Calculated properties

r2SCAN run on Rb7NaBaCu (P-3m1) finished: theoretical density = 1.87 g/cm^3, energy relative to competing phases = 38 meV/atom, E_coh = 1.19 eV atom⁻¹, Fermi-level density of states = 0.76 per eV per atom
r2SCAN run on tetragonal AcRhN (P4_2/mmc) finished: enthalpy of formation = -0.9 eV atom⁻¹
r2SCAN+rVV10 run on Cs2P3 (Fmmm) finished: frequency of the lowest-lying optic mode at the zone centre = -28 cm^-1, highest zone-centre phonon wavenumber with the longitudinal-optical (LO) correction = 524 cm^-1
r2SCAN run on tetragonal La5Cu4As4O4Cl2 (I4/mmm) finished: theoretical density = 6.49 g/cm^3, E_coh = 5.34 eV atom⁻¹, Fermi-level density of states = 0.15 per eV per atom
PBE run on rhombohedral Zr7NbC4 (R3m) finished: cell volume per atom = 17 Å³ per atom
PBE+D3(BJ) run on alpha-silver(II) fluoride (Pbca), nanosheet, layer number N = 1 finished: cleavage energy Ecl = 0.5 J/m2
r2SCAN run on γ-CuBr (F-43m) finished: theoretical density = 5.27 g/cm^3, E_coh = 2.94 eV atom⁻¹; vs measured: density = 5 g/cm³, cohesive energy = 2.879 eV per atom
AM05 run on hexagonal Ta2MoN3 (P-62m) finished: computed band-gap energy = 0.0 eV
r2SCAN+U run on orthorhombic MgCrSiO4 (Imma) finished: theoretical density = 4.02 g/cm^3, energy relative to competing phases = 136 meV/atom
HSE06 run on trigonal ScGaN2 (P3m1), same cell size and shape as ScInN2 finished: computed minimum direct band gap = 2.262 eV
r2SCAN+U run on tetragonal Sr2FeOsO6 (P4/m) finished: theoretical density = 7.01 g/cm^3, energy relative to competing phases = 28 meV/atom
HSEsol run on tetragonal RbKPdI6 (I-4) finished: computed band-gap energy = 0.9 eV
PET-OMAD-S (machine-learned potential) run on RhCuAl2 (Fm-3m) finished: bulk elastic modulus = 156 GPa
r2SCAN+rVV10 run on tetragonal La2RhIn (P4/mmm) finished: cell volume per atom = 26 Å³ per atom
PBEsol run on orthorhombic Sr2CuF6 (Cmce) finished: theoretical density = 4.42 g/cm^3; vs measured: Sr2CuF6 (P-4b2): density = 4.29 g/cm³ (powder, direct density measurement)
vdW-DF-C09 run on rhombohedral Sb2SeTe2 (R3m), nanosheet, layer number N = 1 finished: cleavage energy Ecl = 0.5 J/m2
PBEsol run on anhydrite (CaSO4) (Cmcm), -4.5% biaxial strain in the (010) plane finished: εs = 7; vs measured: unstrained CaSO4 (anhydrite, Cmcm): static permittivity = 6.3 (logging-tool table value, heading misprinted as farads/m)
r2SCAN, for the best-conducting or the mean polarisation run on orthorhombic NbSe4 (Pccm) finished: photon energy at which the imaginary part of the interband dielectric function reaches 1 (highest-conductivity polarization or polarization average) = 2.24 eV, energy ħω_pl of the lowest plasma resonance (highest-conductivity or mean polarisation) = 1.19 eV
r2SCAN+rVV10 run on triclinic K2Tl2Al3F13 (P-1) finished: magnetization M = 0.0 Bohr magnetons per atom
PBEsol run on B2 ScAg (Pm-3m) (remark: without LO-TO splitting) finished: highest-frequency Γ mode without LO–TO splitting = 168 cm^-1
r2SCAN run on CaCN2 (R-3m), -0.8% biaxial strain in the (0001) plane finished: perpendicular strain ε⊥ along the (0001) normal = 0.420 %
rev-vdW-DF2 run on trigonal W3TiS7Se (P3m1) finished: enthalpy of formation = -1.0 eV atom⁻¹
PBEsol run on B2 TiRu (Pm-3m), at 3 GPa finished: C44 = 98.81 GPa, Poisson's ratio (Hill) = 0.288, longitudinal acoustic velocity (polycrystalline average) = 6.800 km s⁻¹, polycrystalline transverse sound velocity = 3.709 km s⁻¹, ΘD (elastic) = 511.8 K
r2SCAN run on monoclinic Ca6Ti5GeO18 (P2_1/c) finished: εs = 127